Simulation summary

At the PET-MAD, harmonic, on a structure that the potential relaxed and DFT didn't level, Cu5Si3 [P21/m, no. 11] shows an edge ratio ν_high/ν_low of the lowest-lying vibrational band gap predicted by an ML potential (1 for a gapless spectrum) of 1, a zero-point energy from a machine-learned potential of 39.3 meV/atom and a vibrational contribution to the entropy at T = 298 K (ML potential) of 226.4 J/(mol K).
According to PET-MAD, harmonic, on a structure that the potential relaxed and DFT didn't, YSbSe4 [Pmn21] has an edge ratio ν_high/ν_low of the lowest-lying vibrational band gap predicted by an ML potential (1 for a gapless spectrum) of 1.05, a zero-point energy from a machine-learned potential of 23.1 meV/atom and a vibrational contribution to the entropy at T = 298 K (ML potential) of 250.8 J/(mol K).
According to a learned potential, harmonic, on a structure that the potential relaxed and DFT didn't, ScAlZrSe5 [Pm] has an edge ratio ν_high/ν_low of the lowest-lying vibrational band gap predicted by an ML potential (1 for a gapless spectrum) of 1.07, a zero-point energy from a machine-learned potential of 32.7 meV/atom and a vibrational contribution to the entropy at T = 298 K (ML potential) of 271.2 J/(mol K).
At the PET-MAD, harmonic, on a structure that the potential relaxed and DFT didn't level, B3Ni5 [Cmcm, no. 63] shows an edge ratio ν_high/ν_low of the lowest-lying vibrational band gap predicted by an ML potential (1 for a gapless spectrum) of 1.02, a zero-point energy from a machine-learned potential of 60.6 meV/atom and a vibrational contribution to the entropy at T = 298 K (ML potential) of 163.2 J/(mol K).
At the a learned potential, harmonic, on a structure that the potential relaxed and DFT didn't level, K2MnF6 [Fm-3m] shows an edge ratio ν_high/ν_low of the lowest-lying vibrational band gap predicted by an ML potential (1 for a gapless spectrum) of 1.33, a zero-point energy from a machine-learned potential of 51.1 meV/atom and a vibrational contribution to the entropy at T = 298 K (ML potential) of 251.1 J/(mol K).
At the PET-MAD, harmonic, on a structure that the potential relaxed and DFT didn't level, O7Ta2W [P21/c, no. 14] shows an edge ratio ν_high/ν_low of the lowest-lying vibrational band gap predicted by an ML potential (1 for a gapless spectrum) of 1, a zero-point energy from a machine-learned potential of 68.2 meV/atom and a vibrational contribution to the entropy at T = 298 K (ML potential) of 192 J/(mol K).
According to a learned potential, harmonic, on a structure that the potential relaxed and DFT didn't, Ca2HgS4Zn [I-42m, no. 121] has an edge ratio ν_high/ν_low of the lowest-lying vibrational band gap predicted by an ML potential (1 for a gapless spectrum) of 1.07, a zero-point energy from a machine-learned potential of 35.1 meV/atom and a vibrational contribution to the entropy at T = 298 K (ML potential) of 273.6 J/(mol K).
According to PET-OMat, harmonic, on a structure that the potential relaxed and DFT didn't, Ti2CuSn [I4/mmm] has an edge ratio ν_high/ν_low of the lowest-lying vibrational band gap predicted by an ML potential (1 for a gapless spectrum) of 1, a zero-point energy from a machine-learned potential of 30.3 meV/atom and a vibrational contribution to the entropy at T = 298 K (ML potential) of 134.4 J/(mol K).
At the PET-MAD, harmonic, on a structure that the potential relaxed and DFT didn't level, BiIn3Te6 [P21/m, no. 11] shows an edge ratio ν_high/ν_low of the lowest-lying vibrational band gap predicted by an ML potential (1 for a gapless spectrum) of 1, a zero-point energy from a machine-learned potential of 17.5 meV/atom and a vibrational contribution to the entropy at T = 298 K (ML potential) of 494 J/(mol K).
According to a learned potential, harmonic, on a structure that the potential relaxed and DFT didn't, ZnSe2 [P-421m] has an edge ratio ν_high/ν_low of the lowest-lying vibrational band gap predicted by an ML potential (1 for a gapless spectrum) of 1.09, a zero-point energy from a machine-learned potential of 28.7 meV/atom and a vibrational contribution to the entropy at T = 298 K (ML potential) of 111.3 J/(mol K).
At the a learned potential, harmonic, on a structure that the potential relaxed and DFT didn't level, lanthanum copper oxytelluride (LaCuOTe) [P4/nmm, no. 129] (element: Cu) shows an edge ratio ν_high/ν_low of the lowest-lying vibrational band gap predicted by an ML potential (1 for a gapless spectrum) of 1.42, a zero-point energy from a machine-learned potential of 33.2 meV/atom, a vibrational contribution to the entropy at T = 298 K (ML potential) of 143.2 J/(mol K), a MLIP-predicted mean copper phonon frequency of 97 cm-1 and a single-axis rms vibrational amplitude of copper at 298 K with a machine learning interatomic potential of 0.150 Å.
According to a learned potential, harmonic, on a structure that the potential relaxed and DFT didn't, HfSi2Zn [P4/nmm, no. 129] has an edge ratio ν_high/ν_low of the lowest-lying vibrational band gap predicted by an ML potential (1 for a gapless spectrum) of 1.02, a zero-point energy from a machine-learned potential of 39.4 meV/atom and a vibrational contribution to the entropy at T = 298 K (ML potential) of 112.8 J/(mol K).
At the PET-MAD, harmonic, on a structure that the potential relaxed and DFT didn't level, O6Sc2SiSr [Pnma, no. 62] shows an edge ratio ν_high/ν_low of the lowest-lying vibrational band gap predicted by an ML potential (1 for a gapless spectrum) of 1.3, a zero-point energy from a machine-learned potential of 74.3 meV/atom and a vibrational contribution to the entropy at T = 298 K (ML potential) of 175 J/(mol K).
According to a learned potential, harmonic, on a structure that the potential relaxed and DFT didn't, BNSO3F4 [P-1] has an edge ratio ν_high/ν_low of the lowest-lying vibrational band gap predicted by an ML potential (1 for a gapless spectrum) of 1.27, a zero-point energy from a machine-learned potential of 85.2 meV/atom and a vibrational contribution to the entropy at T = 298 K (ML potential) of 277 J/(mol K).
According to a learned potential, harmonic, on a structure that the potential relaxed and DFT didn't, CuIn4K3Se8 [P21, no. 4] has an edge ratio ν_high/ν_low of the lowest-lying vibrational band gap predicted by an ML potential (1 for a gapless spectrum) of 1.05, a zero-point energy from a machine-learned potential of 23.7 meV/atom and a vibrational contribution to the entropy at T = 298 K (ML potential) of 659 J/(mol K).
At the PET-MAD, harmonic, on a structure that the potential relaxed and DFT didn't level, Au2O6Ru [P-4n2, no. 118] shows an edge ratio ν_high/ν_low of the lowest-lying vibrational band gap predicted by an ML potential (1 for a gapless spectrum) of 1.3, a zero-point energy from a machine-learned potential of 67.8 meV/atom and a vibrational contribution to the entropy at T = 298 K (ML potential) of 190.8 J/(mol K).
According to a learned potential, harmonic, on a structure that the potential relaxed and DFT didn't, NaAuGe2Cl6 [Pa-3] has an edge ratio ν_high/ν_low of the lowest-lying vibrational band gap predicted by an ML potential (1 for a gapless spectrum) of 1.07, a zero-point energy from a machine-learned potential of 30.8 meV/atom and a vibrational contribution to the entropy at T = 298 K (ML potential) of 391 J/(mol K).
At the PET-MAD, harmonic, on a structure that the potential relaxed and DFT didn't level, Te6TiZn2Zr [Pm, no. 6] shows an edge ratio ν_high/ν_low of the lowest-lying vibrational band gap predicted by an ML potential (1 for a gapless spectrum) of 1, a zero-point energy from a machine-learned potential of 22.4 meV/atom and a vibrational contribution to the entropy at T = 298 K (ML potential) of 418 J/(mol K).
According to PET-MAD, harmonic, on a structure that the potential relaxed and DFT didn't, BiSc2Se5 [C2/m, no. 12] has an edge ratio ν_high/ν_low of the lowest-lying vibrational band gap predicted by an ML potential (1 for a gapless spectrum) of 1, a zero-point energy from a machine-learned potential of 25.6 meV/atom and a vibrational contribution to the entropy at T = 298 K (ML potential) of 311.2 J/(mol K).
According to PET-MAD, harmonic, on a structure that the potential relaxed and DFT didn't, Cu3Mo [P3, no. 143] has an edge ratio ν_high/ν_low of the lowest-lying vibrational band gap predicted by an ML potential (1 for a gapless spectrum) of 1.15, a zero-point energy from a machine-learned potential of 30.3 meV/atom and a vibrational contribution to the entropy at T = 298 K (ML potential) of 132.4 J/(mol K).
At the a learned potential, harmonic, on a structure that the potential relaxed and DFT didn't level, PdRb4 [P-3m1, no. 164] shows an edge ratio ν_high/ν_low of the lowest-lying vibrational band gap predicted by an ML potential (1 for a gapless spectrum) of 1, a zero-point energy from a machine-learned potential of 9.9 meV/atom and a vibrational contribution to the entropy at T = 298 K (ML potential) of 316.5 J/(mol K).
At the a learned potential, harmonic, on a structure that the potential relaxed and DFT didn't level, calcium metaborate (CaB2O4) [P63, no. 173] shows an edge ratio ν_high/ν_low of the lowest-lying vibrational band gap predicted by an ML potential (1 for a gapless spectrum) of 1.02, a zero-point energy from a machine-learned potential of 112.5 meV/atom and a vibrational contribution to the entropy at T = 298 K (ML potential) of 77.7 J/(mol K). As measured, CaB2O4 (orthorhombic) has a standard entropy of 105 J/(mol K) (298 K).
At the PET-OMat, harmonic, on a structure that the potential relaxed and DFT didn't level, SrHf2CoP4 [R3m] shows an edge ratio ν_high/ν_low of the lowest-lying vibrational band gap predicted by an ML potential (1 for a gapless spectrum) of 1.06, a zero-point energy from a machine-learned potential of 39.4 meV/atom and a vibrational contribution to the entropy at T = 298 K (ML potential) of 232.0 J/(mol K).
At the PET-MAD, harmonic, on a structure that the potential relaxed and DFT didn't level, F2SeZr [P-1, no. 2] shows an edge ratio ν_high/ν_low of the lowest-lying vibrational band gap predicted by an ML potential (1 for a gapless spectrum) of 1.02, a zero-point energy from a machine-learned potential of 45.1 meV/atom and a vibrational contribution to the entropy at T = 298 K (ML potential) of 109.2 J/(mol K).
At the PET-OMat, harmonic, on a structure that the potential relaxed and DFT didn't level, CCr6 [C2/m, no. 12] shows an edge ratio ν_high/ν_low of the lowest-lying vibrational band gap predicted by an ML potential (1 for a gapless spectrum) of 1.12, a zero-point energy from a machine-learned potential of 55.1 meV/atom and a vibrational contribution to the entropy at T = 298 K (ML potential) of 144.2 J/(mol K).
According to PET-MAD, harmonic, on a structure that the potential relaxed and DFT didn't, ordered Sc0.4Ga0.6N [Pmn21, no. 31] has an edge ratio ν_high/ν_low of the lowest-lying vibrational band gap predicted by an ML potential (1 for a gapless spectrum) of 1, a zero-point energy from a machine-learned potential of 73.9 meV/atom and a vibrational contribution to the entropy at T = 298 K (ML potential) of 32.4 J/(mol K).
At the PET-MAD, harmonic, on a structure that the potential relaxed and DFT didn't level, Ni2SiTa [P63/mmc, no. 194] shows an edge ratio ν_high/ν_low of the lowest-lying vibrational band gap predicted by an ML potential (1 for a gapless spectrum) of 1.43, a zero-point energy from a machine-learned potential of 39.4 meV/atom and a vibrational contribution to the entropy at T = 298 K (ML potential) of 112.4 J/(mol K).
At the PET-OMat, harmonic, on a structure that the potential relaxed and DFT didn't level, CrNbO6Y [Pc, no. 7] shows an edge ratio ν_high/ν_low of the lowest-lying vibrational band gap predicted by an ML potential (1 for a gapless spectrum) of 1, a zero-point energy from a machine-learned potential of 66.7 meV/atom and a vibrational contribution to the entropy at T = 298 K (ML potential) of 164.7 J/(mol K).
According to PET-OMat, harmonic, on a structure that the potential relaxed and DFT didn't, Ge3La2V2 [Pm, no. 6] has an edge ratio ν_high/ν_low of the lowest-lying vibrational band gap predicted by an ML potential (1 for a gapless spectrum) of 1, a zero-point energy from a machine-learned potential of 27.3 meV/atom and a vibrational contribution to the entropy at T = 298 K (ML potential) of 256.2 J/(mol K).
At the a learned potential, harmonic, on a structure that the potential relaxed and DFT didn't level, Al2SSe2 [Cc, no. 9] shows an edge ratio ν_high/ν_low of the lowest-lying vibrational band gap predicted by an ML potential (1 for a gapless spectrum) of 1.2, a zero-point energy from a machine-learned potential of 44.5 meV/atom and a vibrational contribution to the entropy at T = 298 K (ML potential) of 142.0 J/(mol K).
According to a learned potential, harmonic, on a structure that the potential relaxed and DFT didn't, BF7S [P213, no. 198] has an edge ratio ν_high/ν_low of the lowest-lying vibrational band gap predicted by an ML potential (1 for a gapless spectrum) of 1.14, a zero-point energy from a machine-learned potential of 81.1 meV/atom and a vibrational contribution to the entropy at T = 298 K (ML potential) of 216.9 J/(mol K).
According to a learned potential, harmonic, on a structure that the potential relaxed and DFT didn't, AsCd2GaS2 [Cmc21, no. 36] has an edge ratio ν_high/ν_low of the lowest-lying vibrational band gap predicted by an ML potential (1 for a gapless spectrum) of 1.08, a zero-point energy from a machine-learned potential of 33.9 meV/atom and a vibrational contribution to the entropy at T = 298 K (ML potential) of 205.8 J/(mol K).